Computed values

With r2SCAN meta-GGA, we obtain for K₂Co(CO₃)₂ (R3̄m) a bulk elastic modulus of 67 GPa.
With PET-OMat-S (machine-learned potential), we obtain for CdP₂O₆ (cadmium metaphosphate) (P3̄1m) a bulk elastic modulus of 157 GPa.
Calculations on BaCaS2 (P4/mmm) with DFT (PBEsol) yield a bulk elastic modulus of 52 GPa.
With SevenNet-0 (machine-learned potential), we obtain for CaZnO₂ (I4₁/amd) a bulk elastic modulus of 119 GPa.
With r2SCAN meta-GGA, we obtain for NiCuRu (P3m1) a bulk elastic modulus of 227 GPa.
With PET-MAD-S 1.6 (machine-learned potential), we obtain for WAlC₂ (P3m1) a bulk elastic modulus of 159 GPa.
Calculations on IrCu (P4/mmm) with DFT-LDA yield a bulk elastic modulus of 274 GPa.
With MACE-MPA-0 (machine-learned potential), we obtain for GaAlAsSb (P3m1) a bulk elastic modulus of 58 GPa.